First-principles data

Formula & Space group & Functional & Result \\
\hline
hcp aluminium & - & PBEsol & cell volume V (2 atoms) 32.63 Å³ \\
Cd$_3$MgS$_2$Se$_2$ & #160 & r²SCAN+D3(BJ)-ATM & unit cell volume (hexagonal axes) 626.0 Å³; number of formula units Z 3; volume per atom 26.09 Å³ \\
TaSbSe$_5$ & #107 & MACE-MPA-0 (machine-learned potential) & unit cell volume 663.0 Å³; number of formula units Z 2; volume per atom 47.36 Å³ \\
tin(IV) oxide & #122 & r2SCAN & cell volume 269.2 Å³; number of formula units Z 4; volume per atom 22.43 Å³ \\
BaCaSe$_2$ (barium calcium selenide) & #194 & PBEsol+D3(BJ) & volume of the conventional unit cell 229.7 Å³; number of formula units Z 2 \\
CuPt-ordered Ga$_2$PAs & #160 & PBEsol & conventional cell volume (hexagonal axes) 256.1 Å³; number of formula units Z 3 \\
antiperovskite Yb$_3$AlC & - & BEEF-vdW & volume of the unit cell 125.8 Å³; number of formula units Z 1; volume per atom 25.16 Å³ \\
Mg$_3$Se$_2$Te & #156 & PBEsol & volume of the unit cell 340.9 Å³; number of atoms in the cell 12; volume per atom 28.41 Å³ \\
BaMgHfTiO6 & F-43m & AM05 & volume of the conventional unit cell 514.5 Å³; number of atoms in the cell 40; volume per atom 12.86 Å³ \\
TlFePaO$_5$ (thallium iron protactinium oxide) & #2 & r²SCAN+U & unit-cell volume (16 atoms) 256.0 Å³ \\
Cr$_5$B$_4$ (chromium boride) & #83 & r2SCAN & cell volume V (9 atoms) 84.87 Å³ \\
TiRh & P4/mmm & r²SCAN0 & unit-cell volume 29.00 Å³; number of atoms in the cell 2 \\
Mg3HgO4 & Pmn21 & r2SCAN & volume of the conventional unit cell 209.1 Å³; number of atoms in the cell 16 \\
NbRh$_2$Al$_3$ intermetallic & #123 & r²SCAN+rVV10 & unit cell volume (Z = 1) 85.97 Å³; volume per atom 14.33 Å³ \\
pyrite-type iridium(IV) oxide & - & PBEsol & volume of the conventional unit cell (12 atoms) 116.0 Å³ \\
V$_2$SbO$_6$ & #136 & r²SCANh & unit cell volume (Z = 2) 188.5 Å³ \\
KMnGaAs2 & I-4m2 & r2SCAN & unit cell volume (10 atoms) 238.1 Å³ \\
Al$_3$GaSe$_2$S$_2$Te$_2$ & #1 & HSE06 & volume of the unit cell 273.7 Å³; number of formula units Z 1 \\
KCoO2 & I-42d & r²SCAN+rVV10 & cell volume V 228.6 Å³; number of formula units Z 4 \\
double hexagonal close-packed yttrium & - & r2SCAN & conventional cell volume 134.5 Å³; number of atoms in the cell 4 \\
Li$_2$PdSb$_2$ (lithium palladium antimonide) & #14 & r²SCAN+rVV10 & unit cell volume 213.4 Å³; number of formula units Z 2 \\
Al$_2$Ga$_2$PAs$_3$ & #6 & GFN1-xTB (tight binding) & cell volume V (8 atoms) 179.8 Å³ \\
FrLaS$_2$ (francium lanthanum sulfide) & #160 & r²SCAN+rVV10 & unit-cell volume (hexagonal axes) 397.6 Å³; number of formula units Z 3 \\
MoRuNi2 & I4/mmm & WC & cell volume V 99.03 Å³; number of formula units Z 2 \\
Cd2PdPtH8 & C2/m & HSE12+SOC & volume of the conventional unit cell (24 atoms) 241.3 Å³ \\
Ge$_4$Si & #74 & PBE & volume of the unit cell 465.8 Å³; number of atoms in the cell 20; volume per atom 23.29 Å³ \\
BaCaGa4 & Pmmm & MACE-MPA-0 (machine-learned potential) & volume of the unit cell (6 atoms) 158.0 Å³ \\
Ti$_3$TaNb$_2$GeSi$_2$ & #38 & PET-MAD-S 1.6 (machine-learned potential) & cell volume V 287.9 Å³; number of formula units Z 2 \\
YNi$_4$Zn intermetallic & #216 & r2SCAN & unit cell volume 321.1 Å³; number of atoms in the cell 24 \\
dicobalt silicide & #140 & r2SCAN & cell volume V (12 atoms) 131.5 Å³; volume per atom 10.96 Å³ \\
GdPb$_3$ intermetallic & #166 & SevenNet-l3i5 (machine-learned potential) & conventional cell volume (hexagonal axes, Z = 3) 355.9 Å³; volume per atom 29.66 Å³ \\
alpha-EuB$_3$O$_6$ & - & r2SCAN & volume of the conventional unit cell (Z = 4) 401.2 Å³; volume per atom 10.03 Å³ \\